We ran r²SCAN on Rh2NbGe [I4/mmm] and found that its germanium electric field gradient (V_zz) is 8.80 ×10²¹ V/m², its EFG asymmetry parameter η at the Ge site is 0.00, its Ge quadrupolar coupling constant C_Q (absolute value) is 41.7 MHz and its highest Ge NQR frequency is 6.95 MHz.
When LuFeO3 orthoferrite is calculated with revPBE, the heat of formation is -2.23 eV atom⁻¹.
We ran r²SCAN on trigonal LaMgPd2Zn2 [P-3m1] and found that its intensity reflection coefficient at 450 nm is 44 %, its intensity reflection coefficient at 550 nm is 59 %, its intensity reflection coefficient at 633 nm is 69 % and its intensity reflection coefficient at 650 nm is 71 %.
When monoclinic AcSeS [P21/c] is calculated with r2SCAN+rVV10 shifted to the HSE06 gap, the index of refraction along a at a wavelength of 589 nm is 2.68, the refractive index for 589 nm light polarised parallel to the b-axis is 4.50 and the refractive index along the c axis at 589 nm is 5.77.
When rhombohedral RaTl2Po2 [R-3m] is calculated with r2SCAN shifted to the HSE06 gap + spin-orbit coupling, the refractive index perpendicular to the c axis at 589 nm is 3.99 and the refractive index along the c axis at 589 nm is 4.05.
When ZrCuSi [Pnma] is calculated with r²SCAN, the mean on-site interatomic force constant (IFC) for Zr is 177 N/m, the mean on-site interatomic force constant (IFC) for Cu is 119 N/m and the mean on-site interatomic force constant (IFC) for Si is 168 N/m.
We ran ensemble Monte Carlo (on r2SCAN's valleys corrected by HSE06, with an input set by hand) on tetragonal CdZnGe2As4 [I-4] (bands: hse06, direction: fastest, kelvin: 300, field: 100, length: 50, height: 0.2) (remark: with an input chosen by hand) and found that its transient electron drift velocity averaged over the initial 50 nm at 100 kV/cm is 4.53 10⁷ cm/s and its Monte Carlo electron mobility along the field is 24000 cm²/(V s).
When Ag2SiO3 [P212121] is calculated with r²SCAN, the rms displacement of O along the a axis at 298 K is 0.111 Å, the b-axis RMS displacement of O at 298 K is 0.111 Å and the u_rms of O along c at 298 K is 0.114 Å.